r2SCAN run on Al1 La1 Pt1 (Pnma) finished: lanthanum phonon band centre = 103 cm^-1, platinum phonon band centre = 82 cm^-1, aluminum phonon band centre = 235 cm^-1
r2SCAN run on Ag3 Sr1 Zn2 (Cmcm) finished: unscreened free-carrier plasma energy ħω_p = 4.83 eV, lowest principal unscreened plasma frequency = 3.45 eV, lowest-energy plasmon = 7.93 eV, quasi-static Q_LSPR (−ε_1/ε_2) at 633 nm = 1.0, solar-weighted absorptance of an optically thick sample = 27 %, T_vis of a 10 nm film = 31 %
r2SCAN with spin–orbit coupling run on CoIrGaAl (P4mm) finished: cobalt orbital moment m_orb for S ∥ c = 0.022 μ_B
HSE06 run on Cs3 H1 O8 Se2 (P21/m) finished: theoretical energy band gap = 5.82 eV
HSE06 run on F12 Ge1 Rb6 (R-3) finished: theoretical energy band gap = 0.00 eV
r2SCAN shifted to the HSE06 gap with spin–orbit coupling run on Bi1 In1 Ni2 Ti2 (I-42d) finished: long-wavelength index of refraction = 4.93, high-frequency dielectric constant ε_∞ = 24.3, refractive index at 589 nm = 4.47, Δn(λ → ∞) = 0.013, refractive-index anisotropy at 589 nm = 0.169, absorption threshold for vertical transitions at α = 1 μm⁻¹ = 0.89 eV
r2SCAN run on Fe1 Si1 Sm1 (P4/nmm) finished: density = 6.82 g/cc, decomposition energy (negative if stable) = 62 meV per atom, electronic DOS g(E_F) = 0.68 per eV per atom
PET-OMat-S (machine-learned potential) run on eta-Ti3N2 finished: volume = 11.3 Å3/atom
r2SCAN run on Fe4 Nb1 Zr5 (P4/mmm) finished: compression modulus = 121 GPa
r2SCAN+rVV10 run on W0.75Ta0.25S2 (R3m), random solid solution finished: average tungsten–sulfur nearest-neighbour (NN) separation = 2.41 Å, average tantalum–sulfur nearest-neighbour (NN) separation = 2.45 Å
r2SCAN+rVV10 run on Ba4 Bi2 P1 (C2/m) finished: C46 = 1.8 GPa
HSE06 run on GaPSe4 (P21/c) finished: high-frequency dielectric constant ε_∞ = 5.80, index of refraction = 2.41, linear birefringence = 0.227, below-gap reflectance = 0.171, electronic polarizability = 23.3 Å³ per formula unit
HSE06 with spin–orbit coupling run on NbOCl3 (P-421m), electrons (remark: The electrons are so heavy that they may hop rather than move in bands, which the calculation assumes) finished: absolute Seebeck coefficient S(T = 900 K) at doping level N = 1e+18 cm⁻³ = -913 μV K⁻¹, absolute Seebeck coefficient S(T = 900 K) at doping level N = 1e+19 cm⁻³ = -715 μV K⁻¹, absolute Seebeck coefficient S(T = 900 K) at doping level N = 1e+20 cm⁻³ = -517 μV K⁻¹, absolute Seebeck coefficient S(T = 900 K) at doping level N = 1e+21 cm⁻³ = -320 μV K⁻¹
r2SCAN run on O12 P1 Rb1 S2 Sb2 (P-1), (001) surface, half a plane of O termination above S, 2 O, half a plane of O and Rb finished: directionally averaged tensile surface stress = 0.3 N/m
r2SCAN+rVV10 run on At1 Cl1 K2 (R-3m) finished: K 3p electron count per atom (filled states) = 6.0, centroid of the occupied K 3p PDOS (E_VBM = 0) = -12.86 eV, At 6p electron count per atom (filled states) = 5.7, centroid of the occupied At 6p PDOS (E_VBM = 0) = -0.80 eV, Cl 3p electron count per atom (filled states) = 5.8, centroid of the occupied Cl 3p PDOS (E_VBM = 0) = -2.34 eV
r2SCAN run on F12 Rb6 Tc1 (P-1) finished: Tc local moment = 1.07 μ_B